## Ce₂OsPt in Amm2, no. 38
r²SCAN results
unit cell volume: 178.3 Å³
number of atoms in the cell: 8

## Sr₂ScNbO₆ in P4/mbm, no. 127
GGA-PBEsol results
unit cell volume: 259.8 Å³
number of atoms in the cell: 20